{"formula": "BaSrTe4", "sg": "P4/nbm", "case": "at 300 K", "xc": "r²SCAN+rVV10", "cubic forces at classical thermal displacements percent of harmonic": 23, "four phonon percent of heat carrying phonons scattering": 8, "tunnelling percent of conductivity": 9}
{"formula": "monoclinic Ba3Si4P6", "sg": "P21/m", "case": "at 300 kelvin", "xc": "DFT-r2SCAN", "cubic forces at classical thermal displacements percent of harmonic": 17, "four phonon percent of heat carrying phonons scattering": 17, "tunnelling percent of conductivity": 14}
{"formula": "orthorhombic BaMg2Se3", "sg": "Immm", "case": "at 300 kelvin", "xc": "r²SCAN+rVV10", "cubic forces at classical thermal displacements percent of harmonic": 20, "four phonon percent of heat carrying phonons scattering": 14, "tunnelling percent of conductivity": 6}
{"formula": "orthorhombic MgPdPt2O6", "sg": "Cmmm", "case": "at 600 kelvin", "xc": "DFT-r2SCAN", "cubic forces at classical thermal displacements percent of harmonic": 17, "four phonon percent of heat carrying phonons scattering": 14, "tunnelling percent of conductivity": 3}
{"formula": "orthorhombic rubidium sulfide", "sg": "Pnma", "case": "at 300 kelvin", "xc": "r²SCAN+rVV10", "cubic forces at classical thermal displacements percent of harmonic": 27, "four phonon percent of heat carrying phonons scattering": 19, "tunnelling percent of conductivity": 21}
{"formula": "FeO", "sg": "C2/c", "case": "at 600 K", "xc": "r²SCAN+U", "cubic forces at classical thermal displacements percent of harmonic": 29, "four phonon percent of heat carrying phonons scattering": 14, "tunnelling percent of conductivity": 11}
{"formula": "scheelite YLF", "case": "at 600 kelvin", "xc": "DFT-r2SCAN", "cubic forces at classical thermal displacements percent of harmonic": 26, "four phonon percent of heat carrying phonons scattering": 14, "tunnelling percent of conductivity": 23}
{"formula": "tetragonal BaCaGe", "sg": "P4/nmm", "case": "at 300 kelvin", "xc": "DFT-r2SCAN", "cubic forces at classical thermal displacements percent of harmonic": 18, "four phonon percent of heat carrying phonons scattering": 17, "tunnelling percent of conductivity": 5}